Computed values

KHI2 in I4/mcm (ε_biax = -1.5% in the (001) plane) was studied in vdW-DF3-opt1, where its frequency of the lowest Γ-point optical mode (negative values denote imaginary frequencies) equals 27.76 cm⁻¹. Within MACE-MPA-0 (machine-learned potential), Hf2CoCuGe2 in P3m1 is found to have a frequency of the lowest Γ-point optical mode (negative values denote imaginary frequencies) of 97.04 cm⁻¹. Within DFT-HSE06, LaZnGa2 in R-3m is found to have a frequency of the lowest Γ-point optical mode (negative values denote imaginary frequencies) of 74.33 cm⁻¹. Ge2BiSbSe5 in Cm (under uniaxial strain of +1% in the [100] direction, other dimensions fixed) was studied in DFT-PBEsol, where its frequency of the lowest Γ-point optical mode (negative values denote imaginary frequencies) equals -47.66 cm⁻¹. Within HSE06+D3(BJ), Zr2Sn2PtS10 in P-3m1 (0.5 GPa) is found to have a frequency of the lowest Γ-point optical mode (negative values denote imaginary frequencies) of 20.70 cm⁻¹. Within PET-OMat-S (machine-learned potential), Ta2WTiC4 in Amm2 is found to have a frequency of the lowest Γ-point optical mode (negative values denote imaginary frequencies) of 111.8 cm⁻¹. Within PET-OMat-S (machine-learned potential), ordered In0.75Al0.25P0.75Sb0.25 in R3m (under +1.12% shear between [0001] and [11-20]) is found to have a frequency of the lowest Γ-point optical mode (negative values denote imaginary frequencies) of 34.97 cm⁻¹. Within DFT (LDA), Ti2TaSb in P4/mmm is found to have a frequency of the lowest Γ-point optical mode (negative values denote imaginary frequencies) of 126.5 cm⁻¹. tetragonal barium peroxide in I4/mmm (-0.75% uniaxial strain parallel to [110]) was studied in DFT-r2SCAN, where its frequency of the lowest Γ-point optical mode (negative values denote imaginary frequencies) equals 165.1 cm⁻¹. Within EAM (force field), TaPt8 in I4/mmm (-0.8% uniaxial strain parallel to [100]) is found to have a frequency of the lowest Γ-point optical mode (negative values denote imaginary frequencies) of 75.83 cm⁻¹. ScMoV4 in F-43m (on the lattice of ScMoCr4) was studied in DFT-PBEsol, where its frequency of the lowest Γ-point optical mode (negative values denote imaginary frequencies) equals 144.1 cm⁻¹. Within rVV10, BiSbAs2 in R3m (under uniaxial strain of +1% in the [1-100] direction, other dimensions fixed) is found to have a frequency of the lowest Γ-point optical mode (negative values denote imaginary frequencies) of 36.69 cm⁻¹. Ta8Ag in I4/mmm was studied in DFT-r2SCAN, where its frequency of the lowest Γ-point optical mode (negative values denote imaginary frequencies) equals 81.19 cm⁻¹. Within PET-OMAD-S+D3(BJ) (machine-learned potential), CuInSnS4 in I-4 is found to have a frequency of the lowest Γ-point optical mode (negative values denote imaginary frequencies) of 76.47 cm⁻¹. SiHF3 in Cmc21 (at 4.5 GPa) was studied in r²SCAN+D3(BJ), where its frequency of the lowest Γ-point optical mode (negative values denote imaginary frequencies) equals 80.93 cm⁻¹. Within DFT-PBEsol, CsRb2NbSe3Te in Cm (+2% uniaxial strain along [010]) is found to have a frequency of the lowest Γ-point optical mode (negative values denote imaginary frequencies) of 29.94 cm⁻¹. NbTiN in P4/nmm was studied in DFT-HSE06, where its frequency of the lowest Γ-point optical mode (negative values denote imaginary frequencies) equals 129.7 cm⁻¹. ordered GaP0.4As0.6 in I-4m2 (with the lattice vectors of In5P2As3) was studied in GFN1-xTB (tight binding), where its frequency of the lowest Γ-point optical mode (negative values denote imaginary frequencies) equals 49.73 cm⁻¹. Within DFT-HSE06, BaV2As2O11 in R-3m is found to have a frequency of the lowest Γ-point optical mode (negative values denote imaginary frequencies) of -609.2 cm⁻¹. LaLuTa2O8 in C2 was studied in DFT-PBEsol, where its frequency of the lowest Γ-point optical mode (negative values denote imaginary frequencies) equals 97.26 cm⁻¹, its mean clamped-ion dielectric constant equals 4.793 and its orientationally averaged refractive index in the long-wavelength limit equals 2.189. Within SevenNet-l3i5 (machine-learned potential), Ti6W5Rh in Immm is found to have a frequency of the lowest Γ-point optical mode (negative values denote imaginary frequencies) of 68.31 cm⁻¹. MnAl3 in Pm-3m (12 GPa) was studied in DFT-HSE06 (remark: doubtful), where its frequency of the lowest Γ-point optical mode (negative values denote imaginary frequencies) equals 240.7 cm⁻¹. Within DFT-HSE06, beta-nickel monoaluminide (under +6.75% shear between [001] and [110]) is found to have a frequency of the lowest Γ-point optical mode (negative values denote imaginary frequencies) of 248.1 cm⁻¹. Within DFT-r2SCAN, ordered Hg0.8Mg0.2Se0.8Te0.2 in Imm2 is found to have a frequency of the lowest Γ-point optical mode (negative values denote imaginary frequencies) of 13.22 cm⁻¹. zinc tin arsenide in R3m was studied in DFT-r2SCAN, where its frequency of the lowest Γ-point optical mode (negative values denote imaginary frequencies) equals 49.33 cm⁻¹, its direction-averaged lattice contribution to the thermal conductivity at 300 K equals 14.33 W/mK, its lattice thermal conductivity κ_⊥ (normal to c) at 300 K equals 16.94 W/mK, its c-axis κ_lat at 300 K equals 9.099 W/mK and its average lattice thermal conductivity of the isotopically pure crystal at 300 K equals 14.75 W/mK. In experiments on ZnSnAs2 (chalcopyrite, I-42d), the thermal conductivity is 15 W/(m K) (300 K). ordered Mg0.6Hg0.4Te in R3m (2 GPa) was studied in DFT-HSE06, where its frequency of the lowest Γ-point optical mode (negative values denote imaginary frequencies) equals 16.52 cm⁻¹. Within PET-MAD-S 1.6+D3(BJ) (machine-learned potential), silicon carbide in Cmmm is found to have a frequency of the lowest Γ-point optical mode (negative values denote imaginary frequencies) of 279.8 cm⁻¹. Within DFT-HSE06, TiCrNiAl in F-43m (+1.2% uniaxial strain parallel to [001]) is found to have a frequency of the lowest Γ-point optical mode (negative values denote imaginary frequencies) of 142.9 cm⁻¹. FeSi-type PtAl (+2.4% uniaxial strain parallel to [111]) was studied in DFT-r2SCAN, where its frequency of the lowest Γ-point optical mode (negative values denote imaginary frequencies) equals 94.61 cm⁻¹. LaHI2 in P63/mmc was studied in rVV10, where its frequency of the lowest Γ-point optical mode (negative values denote imaginary frequencies) equals 18.78 cm⁻¹. Within DFT-PBEsol, TaMo6 in R-3m (ε_biax = +1% in the (0001) plane) is found to have a frequency of the lowest Γ-point optical mode (negative values denote imaginary frequencies) of 156.0 cm⁻¹. LuGa2N3 in Imm2 (with the lattice vectors of LuAl2N3) was studied in DFT-r2SCAN, where its frequency of the lowest Γ-point optical mode (negative values denote imaginary frequencies) equals 107.1 cm⁻¹.